Q: What does r2SCAN+U give for Ba3CaFe2O9 (space group P63/mmc)?
A: The vibrational entropy (50 K) is 30 J/(mol K), the vibrational entropy (100 K) is 99 J/(mol K), the vibrational entropy (200 K) is 234 J/(mol K), the vibrational entropy (298 K) is 344 J/(mol K), the vibrational entropy (600 K) is 574 J/(mol K) and the vibrational entropy (1000 K) is 758 J/(mol K).

Task: estimate the DFT (PBEsol) result for Heusler TiPd2In.
Answer: lowest optical phonon at the zone centre (negative if imaginary) 86.76 cm⁻¹, mean linear thermal expansion coefficient at 300 K 13.61 10⁻⁶/K, mean Grüneisen parameter at 300 K 2.632, heat capacity at constant pressure at 300 K 101.40 J/(mol K) and entropy at 298.15 K 165.72 J/(mol K)